At the r2SCAN+U shifted to the HSE06 gap level, Fe3Mn3Li4Sb2O16 (P1) shows a 589 nm refractive index for polarization 7° off the c-axis of 2.15, a refractive index at 589 nm for light polarized at 10° to b of 2.20 and a 589 nm refractive index along an indicatrix axis inclined at 21° to a of 2.23. At the r2SCAN shifted to the HSE06 gap level, PaCuPb2S5 (Cmc21) shows a refractive index along the a axis at 589 nm of 3.44, a refractive index n along [010] at λ = 589 nm of 3.35 and a refractive index at 589 nm for light polarized along c of 3.05. At the r2SCAN shifted to the HSE06 gap level, HoPrNa2S4 (P2/m) shows a refractive index along c* at a wavelength of 589 nm of 2.24, a refractive index n along [010] at λ = 589 nm of 2.39 and a refractive index along the a axis at 589 nm of 2.40. According to r2SCAN shifted to the HSE06 gap, Cr2CaO7 (P21) has a 589 nm refractive index for polarization 26° off the c-axis of 1.98, a refractive index n along [010] at λ = 589 nm of 2.00 and a 589 nm refractive index along an indicatrix axis inclined at 11° to a of 2.02. At the r2SCAN+U shifted to the HSE06 gap level, RbIn2UBr6 (R3) shows a no(589 nm) of 1.99 and a refractive index at 589 nm for light polarized along c of 1.96. At the r2SCAN shifted to the HSE06 gap level, SrCeN2 (R-3m) shows a no(589 nm) of 3.53 and a refractive index at 589 nm for light polarized along c of 2.99. At the r2SCAN shifted to the HSE06 gap level, VBO4 (P-1) shows a 589 nm refractive index for polarization 40° off the c-axis of 2.05, a refractive index at 589 nm for light polarized at 46° to b of 2.07 and a 589 nm refractive index along an indicatrix axis inclined at 34° to a of 2.10. At the r2SCAN+U shifted to the HSE06 gap level, RaCr(PO4)2 (C2/m) shows a 589 nm refractive index along an indicatrix axis inclined at 37° to a of 1.75, a 589 nm refractive index for polarization 43° off the c-axis of 2.11 and a refractive index n along [010] at λ = 589 nm of 2.17. According to r2SCAN shifted to the HSE06 gap, Hf3GeO8 (I-42m) has a no(589 nm) of 2.10 and a refractive index at 589 nm for light polarized along c of 2.03. At the r2SCAN shifted to the HSE06 gap level, Ag2SrGeO4 (I222) shows a refractive index along the a axis at 589 nm of 2.11, a refractive index n along [010] at λ = 589 nm of 2.18 and a refractive index at 589 nm for light polarized along c of 2.11. At the r2SCAN+rVV10 shifted to the HSE06 gap level, C12H13N3O3 (P-1) shows a 589 nm refractive index along an indicatrix axis inclined at 12° to a of 1.61, a refractive index at 589 nm for light polarized at 46° to b of 1.99 and a 589 nm refractive index for polarization 37° off the c-axis of 3.35. According to r2SCAN shifted to the HSE06 gap, Rb2CO3 (P21/c) has a 589 nm refractive index for polarization 30° off the c-axis of 1.50, a refractive index n along [010] at λ = 589 nm of 1.58 and a 589 nm refractive index along an indicatrix axis inclined at 21° to a of 1.59. According to r2SCAN shifted to the HSE06 gap, OsU3Rb2O12 (C2/m) has a RI (λ = 589 nm, close to the ac-plane normal) of 2.19, a 589 nm refractive index for polarization 4° off the c-axis of 2.22 and a refractive index at 589 nm nearly parallel to a* of 2.27. At the r2SCAN+rVV10 shifted to the HSE06 gap level, AuCuCs2Cl6 (I4/mmm) shows a no(589 nm) of 0.95 and a refractive index at 589 nm for light polarized along c of 2.01. According to r2SCAN shifted to the HSE06 gap, ZnCu2O4 (I41/a) has a no(589 nm) of 3.47 and a refractive index at 589 nm for light polarized along c of 4.04. According to r2SCAN+U+rVV10 shifted to the HSE06 gap, Ga2MnCl8 (Pc) has a refractive index n along [010] at λ = 589 nm of 1.76, a 589 nm refractive index for polarization 38° off the c-axis of 1.78 and a 589 nm refractive index along an indicatrix axis inclined at 41° to a of 1.80. At the r2SCAN shifted to the HSE06 gap level, ReSr2LiO6 (I4/m) shows a no(589 nm) of 2.34 and a refractive index at 589 nm for light polarized along c of 2.33. At the r2SCAN shifted to the HSE06 gap level, BaAgZrF7 (Pnma) shows a refractive index along the a axis at 589 nm of 1.60, a refractive index n along [010] at λ = 589 nm of 1.61 and a refractive index at 589 nm for light polarized along c of 1.58. At the r2SCAN shifted to the HSE06 gap with spin–orbit coupling level, Bi2Sr3BaO (I4mm) shows a no(589 nm) of 3.27 and a refractive index at 589 nm for light polarized along c of 3.67. At the r2SCAN+rVV10 shifted to the HSE06 gap level, MgYbRb2Sb2 (P-4m2) shows a no(589 nm) of 2.87 and a refractive index at 589 nm for light polarized along c of 2.72. At the r2SCAN+U shifted to the HSE06 gap level, MnCrO4 (C2/m) shows a 589 nm refractive index along an indicatrix axis inclined at 42° to a of 2.56, a refractive index n along [010] at λ = 589 nm of 2.63 and a 589 nm refractive index for polarization 29° off the c-axis of 2.85. According to r2SCAN shifted to the HSE06 gap, LaBS3 (Pna21) has a refractive index along the a axis at 589 nm of 2.46, a refractive index n along [010] at λ = 589 nm of 2.58 and a refractive index at 589 nm for light polarized along c of 2.56. According to r2SCAN+rVV10 shifted to the HSE06 gap, GaGeI3 (Cmcm) has a refractive index along the a axis at 589 nm of 3.53, a refractive index n along [010] at λ = 589 nm of 3.30 and a refractive index at 589 nm for light polarized along c of 3.38. At the r2SCAN+rVV10 shifted to the HSE06 gap level, C14H14N2 (P-1) shows a 589 nm refractive index along an indicatrix axis inclined at 36° to a of 1.72, a refractive index at 589 nm for light polarized at 50° to b of 1.75 and a 589 nm refractive index for polarization 40° off the c-axis of 2.16.